Task: estimate the DFT (r2SCAN) result for La2N2Te (space group C2/c).
Answer: energy offset between the first and second valence bands 0.13 eV

Task: estimate the hybrid DFT (HSE06) result for AgZn2GaSe4 (space group Pm).
Answer: calculated E<sub>g</sub>^dir 0.572 eV

Task: estimate the DFT (r2SCAN) result for AuCu<sub>6</sub>Ni<sub>2</sub> (space group R-3m).
Answer: distance between nearest copper atoms 2.34 Å, distance between nearest nickel atoms 2.34 Å and nearest-neighbour bond length d(Ni–Au) 2.55 Å

Task: estimate the DFT (r2SCAN) result for BaSbO2F (space group Cmcm).
Answer: density-of-states mass of conduction electrons 2.3 m₀, effective density of states at the conduction band edge at 300 K 9e+19 cm^-3, energy of the next conduction band above the lowest one 1.10 eV, hole effective mass m<sub>h</sub>* 4.7 m₀, hole density-of-states effective mass 8.0 m₀ and effective valence band density of states (300 K) 5.6e+20 cm^-3

Q: What does PET-OMAD-S (machine-learned potential) give for CLaSi<sub>2</sub>V<sub>2</sub> (space group P4/mmm) (remark: without LO-TO splitting)?
A: The maximum zone-center phonon frequency (no LO-TO splitting) is 607 1/cm.

Q: What does DFT (r2SCAN) give for Sc2Pt3Si2 (space group Pbam)?
A: The bare conduction-electron plasma energy E<sub>p</sub> is 1.92 eV, the minimum principal-axis bare plasma energy ħω_p,min is 1.23 eV, the energy of the lowest plasmon mode is 19.29 eV, the onset of interband transitions is 0.71 eV, the solar absorptance of an opaque sample is 51 % and the luminous transmittance T<sub>lum</sub> for a 10 nm thin film is 19 %.

Q: What does DFT (r2SCAN) give for Ge<sub>3</sub>Y<sub>4</sub> (space group I-43d)?
A: The average volume per atom is 24.7 Å³ per atom.

Task: estimate the PBEsol+DMFT result for vanadium(III) sulfide (space group R-3c).
Answer: maximum PM-phase persistent d-shell moment 0.918 μ_B, maximum equal-time d-shell moment 2.024 μ_B and quasiparticle mass enhancement factor m*/m<sub>b</sub> 2.276

Task: estimate the DFT (r2SCAN) result for LaPt<sub>2</sub>Si<sub>2</sub>Y (space group P-3m1).
Answer: real relative permittivity (n² − k²) at 633 nm -7.8 and imaginary part of the dielectric function at 633 nm 10

Q: What does r2SCAN+SOC give for Ca<sub>2</sub>HfN<sub>4</sub>Ti (space group P2/m)?
A: The spin splitting of the valence band is 0.00 meV, the valence-band spin-splitting constant is 0.00 eV Å, the SOC-induced conduction-band spin splitting is 0.00 meV and the linear spin-splitting coefficient of the conduction band is 0.00 eV Å.

Task: estimate the r2SCAN+rVV10 result for C<sub>12</sub>H<sub>22</sub>Se<sub>2</sub>Si<sub>2</sub> (space group P-1).
Answer: hole band mass in a direction inclined at 7° to [001] 3.1 m₀ and valence-band hole effective mass at an angle of 7° to the reciprocal axis a* 6.4 m₀

Q: What does r2SCAN+rVV10 give for I<sub>6</sub>LiMg<sub>2</sub>Rb (space group P-31m)?
A: The shear modulus is 8 GPa and the Young's modulus is 19 GPa.

Q: What does r2SCAN+rVV10 give for Ag<sub>2</sub>HfTe<sub>3</sub>(20-1) (space group C2/m)?
A: The specific surface energy is 0.28 J m⁻².

Q: What does DFT (r2SCAN) give for MgBeZn4Se2Te4 (space group Cm) (remark: doubtful)?
A: The direction-averaged hole mass m<sub>h</sub> (harmonic mean) is 0.321 m₀.

Q: What does DFT (r2SCAN) give for AlCuSc(011) (space group Amm2)?
A: The specific surface energy is 1.47 J m⁻².

Q: What does r2SCAN+rVV10 and r2SCAN give for BaMgP<sub>2</sub>Sr (space group Cmc2<sub>1</sub>)?
A: The elastic stiffness C44 is 26.8 GPa, the elastic stiffness C55 is 36.4 GPa and the elastic stiffness C66 is 37.9 GPa.

Q: What does r2SCAN+rVV10 give for a film of ZrSi<sub>2</sub>(021) on Cu(110), coincidence cell 3?
A: The separation work is 2.96 J m⁻², the shortest film–substrate distance is 2.17 Å and the ΔΦ (ZrSi<sub>2</sub> relative to Cu) is 0.327 eV.

Task: estimate the r2SCAN+SOC result for AsBiSe<sub>3</sub> (space group R3m) (remark: The undoped crystal's own electrons and holes change the coefficient by 10 μV/K or more up to 10¹⁹ per cm³ at 600 K and up to 10²⁰ at 900 K, and the second set's often at heavier doping and lower temperature too. Those values, of which some even have their sign reversed, hang on the gap, and on giving electrons and holes the same relaxation time. r2SCAN usually makes a gap too narrow. HSE06 gives these bands a gap of 0.46 eV).
Answer: a-axis electrical conductivity per relaxation time σ/τ of the undoped material at 600 K 0.25 ×10¹⁸ per Ω m s, a-axis electrical conductivity per relaxation time σ/τ of the undoped material at 900 K 1.4 ×10¹⁸ per Ω m s, relaxation-time-normalized electrical conductivity of the undoped crystal parallel to the c axis at 300 K 0.0016 ×10¹⁸ per Ω m s, relaxation-time-normalized electrical conductivity of the undoped crystal parallel to the c axis at 600 K 0.10 ×10¹⁸ per Ω m s and relaxation-time-normalized electrical conductivity of the undoped crystal parallel to the c axis at 900 K 0.51 ×10¹⁸ per Ω m s

Task: estimate the DFT (PBEsol) result for Fe<sub>5</sub>Pt (space group Cmmm).
Answer: intrinsic resistivity at 300 K 4.0 μΩ·cm

Q: What does r2SCAN+rVV10 give for Y8SiTe3S3 (space group R-3m)?
A: The real relative permittivity (n² − k²) at 633 nm is 1.6 and the imaginary part of the dielectric function at 633 nm is 10.

Q: What does DFT (r2SCAN) give for Al<sub>2</sub>CrCu (space group P4/mmm)?
A: The lightness (L*) is 76, the colour parameter a* is 0.00, the b* value is 2 and the C* (CIELAB color) is 2.

Task: estimate the DFT (r2SCAN) result for Fe2Pd3Cu3 (space group Immm).
Answer: elastic stiffness C11 186 GPa, elastic stiffness C12 165 GPa, elastic stiffness C13 153 GPa, elastic stiffness C22 223 GPa, elastic stiffness C23 125 GPa and elastic stiffness C33 234 GPa

Q: What does r2SCAN+rVV10 give for a film of Pt(111) on InOF(011) (remark: this method failed a lab check: work of separation)?
A: The separation work is 1.06 J m⁻².

Task: estimate the r2SCAN+rVV10 result for a film of Pt(111) on In<sub>6</sub>WO<sub>12</sub>(0001) (remark: this method failed a lab check: work of separation).
Answer: separation work 1.24 J m⁻²

Q: What does r2SCAN+rVV10 give for Au(001) on NaCl(110) (remark: this method failed a lab check: a work of adhesion's change between two substrates)?
A: The ideal work of separation (W<sub>sep</sub>) is 0.51 J m⁻², the work of adhesion (capped at twice the metal surface energy) is 0.51 J m⁻² and the θ<sub>c</sub> is 129 °.

Q: What does r2SCAN+U give for CrO<sub>4</sub>Sc (space group Fddd)?
A: The arithmetic mean of the phonon frequencies is 381 1/cm, the Debye characteristic temperature from the first moment of the phonon spectrum is 732 K, the largest phonon DOS gap is 301 1/cm, the energy of zero-point lattice vibrations is 70.9 meV atom⁻¹ and the specific heat c<sub>v</sub> at 298 K is 0.695 J g⁻¹ K⁻¹.

Q: What does r2SCAN+rVV10 give for a disordered solid solution of ZnSn<sub>0.25</sub>Ge<sub>0.75</sub>As<sub>2</sub> (space group I-42d)?
A: The formation enthalpy is -0.22 eV/atom.

Task: estimate the r2SCAN+rVV10 result for Cl<sub>2</sub>IK<sub>7</sub>O<sub>2</sub> (space group I4/mmm).
Answer: 3p orbital population per K atom (occupied states) 6.0, centroid of the occupied K 3p PDOS (E<sub>VBM</sub> = 0) -14.13 eV, 2p orbital population per O atom (occupied states) 5.4, centroid of the occupied O 2p PDOS (E<sub>VBM</sub> = 0) -0.52 eV, 5p orbital population per I atom (occupied states) 5.6 and centroid of the occupied I 5p PDOS (E<sub>VBM</sub> = 0) -3.79 eV

Task: estimate the r2SCAN+rVV10 result for C<sub>12</sub>H<sub>13</sub>Fe<sub>2</sub>NO<sub>6</sub>S<sub>2</sub> (space group P-1).
Answer: average Bader volume per N atom 10.3 Å³, average Bader volume per H atom 6.9 Å³, average Bader volume per Fe atom 9.5 Å³, average Bader volume per C atom 9.2 Å³, average Bader volume per O atom 20.0 Å³ and average Bader volume per S atom 22.3 Å³

Task: estimate the DFT (r2SCAN) result for cubic indium germanate.
Answer: frequency of the strongest IR mode 421 1/cm, intensity of the strongest IR band 4577 km/mol, total infrared absorption intensity 8416 km/mol and highest polar longitudinal optical phonon frequency 743 1/cm

Task: estimate the DFT (r2SCAN) result for Cu<sub>9</sub>Si<sub>2</sub>Sr (space group I4<sub>1</sub>/amd).
Answer: shear modulus 48 GPa and Young's modulus 128 GPa

Task: estimate the r2SCAN with HSE06 band edges result for an oxygen vacancy (V<sub>O</sub>) in β-AlGaO<sub>3</sub> (4i site, fractional coordinates 0.5, 0, 0.24, growth regime where this defect forms most readily) (remark: further charges may be stable).
Answer: formation energy in the +2 charge state with the Fermi level at the valence band maximum -2.78 eV, formation energy in the +1 charge state with the Fermi level at the valence band maximum -0.77 eV and formation energy in the 0 charge state with the Fermi level at the valence band maximum 0.99 eV